Computed values

compound; space group; method; result
MgGeAl2In2Se8; No. 8; GGA-PBEsol; "unit cell volume (Z = 2) 674.7 Å³; volume per atom 24.10 Å³"
CsCl-type PdAl; -; B3LYP; "unit cell volume 29.46 Å³; number of atoms in the cell 2"
Na6ZnSn2; No. 12; PET-OMat-S (machine-learned potential); volume of the unit cell (18 atoms) 521.5 Å³
Sc2Ru2Rh4C; I4/mmm; r2SCAN+rVV10; "unit cell volume 247.9 Å³; number of atoms in the cell 18"
TiCu5; No. 216; optB88-vdW; unit cell volume (Z = 4) 308.5 Å³
SnC3; P-4m2; rev-vdW-DF2; unit cell volume (4 atoms) 42.03 Å³
Ge6SSe3Te2; No. 12; GGA-PBEsol; volume of the conventional unit cell (Z = 2) 537.7 Å³
AlBN2; P-6m2; PBE+D3(BJ); "volume of the conventional unit cell 48.46 Å³; number of formula units Z 1"
BaGaBO3F2; No. 176; GGA-PBEsol; conventional cell volume (16 atoms) 195.6 Å³
LaCoGa; No. 12; r²SCAN; cell volume (12 atoms) 239.9 Å³
Ga4Te3SSe2; No. 1; GGA-PBE; "cell volume V 295.2 Å³; number of formula units Z 1"
Rb2Np3RuO12; R-3m; r²SCAN; "unit cell volume (hexagonal axes) 936.4 Å³; number of formula units Z 3; volume per atom 17.34 Å³"
Al3BN2As2; No. 156; HISS; "unit cell volume 110.4 Å³; number of atoms in the cell 8"
La2InNiB2N2; P-4m2; LDA; unit-cell volume (Z = 1) 111.1 Å³
La3LuN4; Pm-3m; LDA; "volume of the conventional unit cell (Z = 1) 132.8 Å³; volume per atom 16.59 Å³"
Re3Pt12Cu; No. 123; GGA-PBEsol; "cell volume V (16 atoms) 235.0 Å³; volume per atom 14.69 Å³"
Ba3SrCa2F6; No. 12; BLYP; volume of the unit cell (Z = 2) 659.6 Å³
C14 MgZn2; -; GGA-PBEsol; "cell volume V 190.3 Å³; number of atoms in the cell 12"
GaB3As2BiSb; No. 8; r²SCAN; volume of the unit cell (16 atoms) 303.1 Å³
Mg3ZnY2Si4; No. 69; GGA-PBEsol; "conventional cell volume 759.1 Å³; number of formula units Z 4"
LaPdAu; Pnma; r²SCAN; "volume of the conventional unit cell 270.1 Å³; number of formula units Z 4"
IrIn2; No. 225; HSE06; "cell volume V 256.2 Å³; number of formula units Z 4"
BaSrRh2O6; P3m1; mBEEF; "conventional cell volume (10 atoms) 143.1 Å³; volume per atom 14.31 Å³"
In3Ga2As5; No. 119; r²SCAN; "cell volume 522.5 Å³; number of formula units Z 2"